DFT results

With HSE, we obtain for Na2PtC6N6 (space group P-31m) (+1.5% biaxial strain in the (0001) plane) an ε_⊥ (normal to the (0001) plane) of -1.445 %.